Simulation summary

| compound | space group | functional | *H₂O adsorption energy ΔE from r2SCAN [eV] | *NH₃ adsorption energy ΔE from r2SCAN [eV] | adsorption energy of H₂O relative to that of NH₃ at the r²SCAN level [eV] |
|---|---|---|---|---|---|
| TaW₄ | I4/m | r²SCAN | -0.89 | -1.25 | 0.364 |